Simulation summary

r2SCAN+rVV10 predicts that melt-quenched amorphous Sb40Te27Se33 (remark: a learned potential made the glass) has a density ρ of 5.515 g/cm3, a Young modulus of 19.730 GPa, a ⟨CN⟩ of 2.603, an avg. bond length of 2.757 Å and a ΔEf of -0.106 eV/atom.
r2SCAN+U+rVV10 predicts that triclinic C2CrMgO6 (P-1) has a density ρ of 3.39 g/cm3 and an energy above the lowest-energy combination of other phases of 75 meV per atom.
r2SCANh predicts that trigonal Cu18Ga8GdIn9O36 (P-3m1) has a density ρ of 6.42 g/cm3 and an energy above the lowest-energy combination of other phases of 64 meV per atom.
r2SCAN+rVV10 gives monoclinic OSeV (C2/m) a density ρ of 5.02 g/cm3, an energy above the lowest-energy combination of other phases of 56 meV per atom, a cohesive energy of 5.23 eV/atom and a density of states at the Fermi energy of 0.31 per eV per atom.
As measured, K2S2 (P-62m) has a density of 1.95 g/cm³. r2SCAN+rVV10 predicts that hexagonal potassium disulfide (K2S2) (P-62m) has a density ρ of 1.99 g/cm3, an energy above the lowest-energy combination of other phases of -30 meV per atom and a cohesive energy of 3.11 eV/atom.
r2SCAN+rVV10 predicts that amorphous Ge34Sb34Te32 (remark: a learned potential made the glass) has a density ρ of 5.77 g/cm3.
r²SCAN gives V2Cr3Si (P-3m1) a density ρ of 6.24 g/cm3, an energy above the lowest-energy combination of other phases of 63 meV per atom, a cohesive energy of 4.31 eV/atom and a density of states at the Fermi energy of 0.48 per eV per atom.
r²SCAN gives tetragonal Mg5S4Te (I4/mmm) a density ρ of 3.21 g/cm3, an energy above the lowest-energy combination of other phases of 97 meV per atom and a cohesive energy of 3.72 eV/atom.
r²SCAN gives orthorhombic As2Cs2Si (Ibam) a density ρ of 4.08 g/cm3, an energy above the lowest-energy combination of other phases of -99 meV per atom and a cohesive energy of 2.96 eV/atom.
r2SCAN+U gives cubic Bi5La3O12 (I-43m) a density ρ of 7.50 g/cm3 and an energy above the lowest-energy combination of other phases of -37 meV per atom.
In experiments on As2Se3 (amorphous), the density is 4.62 g/cm³ (290 K). r2SCAN+D4 predicts that monoclinic arsenic triselenide (As2Se3) (C2/m) has a density ρ of 5.18 g/cm3 and an energy above the lowest-energy combination of other phases of 40 meV per atom.
r²SCAN predicts that tetragonal B4BaIr2Os2Sr (P-4m2) has a density ρ of 9.80 g/cm3, a cohesive energy of 6.37 eV/atom and a density of states at the Fermi energy of 0.46 per eV per atom.
r2SCAN+rVV10 predicts that orthorhombic Bi2S5Zr (Cmcm) has a density ρ of 4.93 g/cm3.
r2SCAN+rVV10 predicts that hexagonal Cd6K2Sn3 (P-62m) has a density ρ of 5.94 g/cm3, an energy above the lowest-energy combination of other phases of 32 meV per atom, a cohesive energy of 1.98 eV/atom and a density of states at the Fermi energy of 0.37 per eV per atom.
r²SCAN gives TaNb2Sn (P4/nmm) a density ρ of 10.56 g/cm3, an energy above the lowest-energy combination of other phases of 180 meV per atom, a cohesive energy of 6.02 eV/atom and a density of states at the Fermi energy of 0.93 per eV per atom.
r2SCAN+rVV10 gives tetragonal AgAlHg2Te4 (I-42m) a density ρ of 6.70 g/cm3, an energy above the lowest-energy combination of other phases of 2 meV per atom and a cohesive energy of 2.58 eV/atom.
r²SCAN gives trigonal NiP8V (P-31c) a density ρ of 4.04 g/cm3, an energy above the lowest-energy combination of other phases of 32 meV per atom, a cohesive energy of 3.97 eV/atom and a density of states at the Fermi energy of 0.18 per eV per atom.
r²SCAN gives CrCoIrPdPtZn3 (P4mm) a density ρ of 12.29 g/cm3, an energy above the lowest-energy combination of other phases of 45 meV per atom, a cohesive energy of 4.05 eV/atom and a density of states at the Fermi energy of 0.46 per eV per atom.
r2SCAN+rVV10 predicts that monoclinic Cd7Se4SnTe4 (Pm) has a density ρ of 6.989 g/cm3, an average distance from each atom to its closest neighbor of 2.859 Å, a lattice parameter a of 8.345 Å, a length of lattice vector b of 4.174 Å, a lattice parameter c of 12.52 Å and an angle β between the conventional lattice vectors a and c of 109.4 degrees.
HSE predicts that SrTa2O6 (Pbam) has a density ρ of 7.513 g/cm3, an average distance from each atom to its closest neighbor of 1.988 Å, a lattice parameter a of 5.792 Å, a length of lattice vector b of 10.75 Å, a lattice parameter c of 3.874 Å and a mean bond length at the Sr site for 10-fold coordination of 2.789 Å.
r²SCAN predicts that monoclinic strontium mononitride (SrN) (C2/m) has a density ρ of 3.95 g/cm3, an energy above the lowest-energy combination of other phases of -11 meV per atom and a cohesive energy of 3.97 eV/atom.
r2SCAN+rVV10 gives tetragonal Ag4Ba2Bi3Sb (P-4m2) a density ρ of 8.53 g/cm3.
r²SCAN predicts that tetragonal silver aluminum telluride (AgAlTe2) (P-4m2) has a density ρ of 5.27 g/cm3 and a cohesive energy of 3.16 eV/atom.
r2SCAN+D3(BJ) predicts that orthorhombic C2LiN3 (Cmcm) has a density ρ of 1.845 g/cm3, an average distance from each atom to its closest neighbor of 1.358 Å, a lattice parameter a of 3.403 Å, a length of lattice vector b of 5.543 Å, a lattice parameter c of 13.93 Å and a mean distance between the lithium site and the 2 closest atoms of 2.174 Å.